1. La6PtZn5 [Cmmm, No. 65]: r2SCAN La-5d N(E_F) per eV per La atom 1.08, La-4f N(E_F) per eV per La atom 0.12, Pt-5d N(E_F) per eV per Pt atom 0.14, Zn-3d N(E_F) per eV per Zn atom 0.015
2. Sr2Co2P2N [C2/m]: r2SCAN Sr-4d N(E_F) per eV per Sr atom 0.098, Co-3d N(E_F) per eV per Co atom 0.39, P-3p N(E_F) per eV per P atom 0.20, N-2p N(E_F) per eV per N atom 0.15
3. La2RhIr [P21/m, No. 11]: r2SCAN La-5d N(E_F) per eV per La atom 0.26, La-4f N(E_F) per eV per La atom 0.028, Rh-4d N(E_F) per eV per Rh atom 0.14, Ir-5d N(E_F) per eV per Ir atom 0.21
4. InNb6Te3Se5 [P-6, No. 174]: r2SCAN In-5s N(E_F) per eV per In atom 0.028, In-5p N(E_F) per eV per In atom 0.42, Nb-4d N(E_F) per eV per Nb atom 0.48, Te-5s N(E_F) per eV per Te atom 0.016, Te-5p N(E_F) per eV per Te atom 0.078, Se-4p N(E_F) per eV per Se atom 0.079
5. Y3ZnC [Pm-3m, No. 221]: r2SCAN Y-4d N(E_F) per eV per Y atom 0.58, Zn-3d N(E_F) per eV per Zn atom 0.006, C-2p N(E_F) per eV per C atom 0.038
6. La6Ge2SiTe3 [C2/m, No. 12]: r2SCAN+rVV10 La-5d N(E_F) per eV per La atom 0.076, La-4f N(E_F) per eV per La atom 0.018, Ge-4s N(E_F) per eV per Ge atom 0.00, Ge-4p N(E_F) per eV per Ge atom 0.14, Si-3p N(E_F) per eV per Si atom 0.12, Te-5s N(E_F) per eV per Te atom 0.00
7. Ca4Ni3Bi8 [P-4m2]: r2SCAN+rVV10 Ca-3d N(E_F) per eV per Ca atom 0.40, Ni-3d N(E_F) per eV per Ni atom 0.71, Bi-6s N(E_F) per eV per Bi atom 0.022, Bi-6p N(E_F) per eV per Bi atom 0.58
8. LaIr2Zn4 [P42/mnm, No. 136]: r2SCAN La-5d N(E_F) per eV per La atom 0.42, La-4f N(E_F) per eV per La atom 0.059, Ir-5d N(E_F) per eV per Ir atom 0.35, Zn-3d N(E_F) per eV per Zn atom 0.011
9. Pd6Sb2Se [P-62m]: r2SCAN Pd-4d N(E_F) per eV per Pd atom 0.48, Sb-5s N(E_F) per eV per Sb atom 0.15, Sb-5p N(E_F) per eV per Sb atom 0.64, Se-4p N(E_F) per eV per Se atom 0.80
10. Pd12Cu3Sn [P4/mmm, No. 123]: r2SCAN Pd-4d N(E_F) per eV per Pd atom 1.16, Cu-3d N(E_F) per eV per Cu atom 0.22, Sn-5s N(E_F) per eV per Sn atom 0.16, Sn-5p N(E_F) per eV per Sn atom 0.25
11. Ca28Al11 [Imm2, No. 44]: r2SCAN Ca-3d N(E_F) per eV per Ca atom 0.15, Al-3p N(E_F) per eV per Al atom 0.15
12. SrPdSn [P-62m, No. 189]: r2SCAN Sr-4d N(E_F) per eV per Sr atom 0.42, Pd-4d N(E_F) per eV per Pd atom 0.19, Sn-5s N(E_F) per eV per Sn atom 0.036, Sn-5p N(E_F) per eV per Sn atom 0.54
13. YSc2RhIn3Ge2 [Amm2, No. 38]: r2SCAN Y-4d N(E_F) per eV per Y atom 0.44, Sc-3d N(E_F) per eV per Sc atom 0.62, Rh-4d N(E_F) per eV per Rh atom 0.21, In-5s N(E_F) per eV per In atom 0.011, In-5p N(E_F) per eV per In atom 0.14, Ge-4s N(E_F) per eV per Ge atom 0.014
14. Cu3OF5 [P-1, No. 2]: r2SCAN Cu-3d N(E_F) per eV per Cu atom 0.18, O-2p N(E_F) per eV per O atom 0.60, F-2p N(E_F) per eV per F atom 0.026
15. Y5MgIn4 [P4/mmm, No. 123]: r2SCAN Y-4d N(E_F) per eV per Y atom 0.81, In-5s N(E_F) per eV per In atom 0.026, In-5p N(E_F) per eV per In atom 0.18
16. Y6SiSe2S3 [C2/m, No. 12]: r2SCAN Y-4d N(E_F) per eV per Y atom 0.57, Si-3p N(E_F) per eV per Si atom 0.10, Se-4p N(E_F) per eV per Se atom 0.068, S-3p N(E_F) per eV per S atom 0.053
17. La2Rh2Au3 [C2/m, No. 12]: r2SCAN La-5d N(E_F) per eV per La atom 0.44, La-4f N(E_F) per eV per La atom 0.047, Rh-4d N(E_F) per eV per Rh atom 0.41, Au-5d N(E_F) per eV per Au atom 0.062
18. CaSc5Ag6 [Immm, No. 71]: r2SCAN Ca-3d N(E_F) per eV per Ca atom 0.50, Sc-3d N(E_F) per eV per Sc atom 1.03, Ag-4d N(E_F) per eV per Ag atom 0.063
19. ordered YAs0.8P0.2 [I4/m, No. 87]: r2SCAN Y-4d N(E_F) per eV per Y atom 0.078, As-4s N(E_F) per eV per As atom 0.00, As-4p N(E_F) per eV per As atom 0.071, P-3p N(E_F) per eV per P atom 0.060
20. Ta3Ru5 [Cmmm]: r2SCAN Ta-5d N(E_F) per eV per Ta atom 0.29, Ru-4d N(E_F) per eV per Ru atom 0.60
21. AgAu14Al [P4/mmm]: r2SCAN Ag-4d N(E_F) per eV per Ag atom 0.045, Au-5d N(E_F) per eV per Au atom 0.11, Al-3p N(E_F) per eV per Al atom 0.56
22. CsW2O6 [I41/amd, No. 141]: r2SCAN+U W-5d N(E_F) per eV per W atom 0.16, O-2p N(E_F) per eV per O atom 0.035
23. AgAu7In2Sn2 [I4/mmm, No. 139]: r2SCAN Ag-4d N(E_F) per eV per Ag atom 0.041, Au-5d N(E_F) per eV per Au atom 0.072, In-5s N(E_F) per eV per In atom 0.081, In-5p N(E_F) per eV per In atom 0.49, Sn-5s N(E_F) per eV per Sn atom 0.081, Sn-5p N(E_F) per eV per Sn atom 0.58
24. V5Mo4Cr2 [P-1, No. 2]: r2SCAN V-3d N(E_F) per eV per V atom 0.91, Mo-4d N(E_F) per eV per Mo atom 0.41, Cr-3d N(E_F) per eV per Cr atom 0.50
25. Y3Mg4S8 [C2/m, No. 12]: r2SCAN Y-4d N(E_F) per eV per Y atom 0.62, S-3p N(E_F) per eV per S atom 0.019
26. ScCu2Zn5 [Immm]: r2SCAN Sc-3d N(E_F) per eV per Sc atom 0.90, Cu-3d N(E_F) per eV per Cu atom 0.075, Zn-3d N(E_F) per eV per Zn atom 0.007
27. La13Sc3 [Amm2, No. 38]: r2SCAN La-5d N(E_F) per eV per La atom 1.06, La-4f N(E_F) per eV per La atom 0.13, Sc-3d N(E_F) per eV per Sc atom 1.28
28. SrAg2Zn9 [R-3m]: r2SCAN Sr-4d N(E_F) per eV per Sr atom 0.48, Ag-4d N(E_F) per eV per Ag atom 0.039, Zn-3d N(E_F) per eV per Zn atom 0.005
29. PtRh5Se8 [F-43m, No. 216]: r2SCAN Pt-5d N(E_F) per eV per Pt atom 0.59, Rh-4d N(E_F) per eV per Rh atom 0.84, Se-4p N(E_F) per eV per Se atom 0.44
30. MgZr2Nb [P4/mmm, No. 123]: r2SCAN Zr-4d N(E_F) per eV per Zr atom 0.99, Nb-4d N(E_F) per eV per Nb atom 1.11
31. Ti5Sb3Se [P63/mcm, No. 193]: r2SCAN Ti-3d N(E_F) per eV per Ti atom 1.23, Sb-5s N(E_F) per eV per Sb atom 0.018, Sb-5p N(E_F) per eV per Sb atom 0.11, Se-4p N(E_F) per eV per Se atom 0.14
32. PtAgAu2 [Cmmm, No. 65]: r2SCAN Pt-5d N(E_F) per eV per Pt atom 0.43, Ag-4d N(E_F) per eV per Ag atom 0.023, Au-5d N(E_F) per eV per Au atom 0.12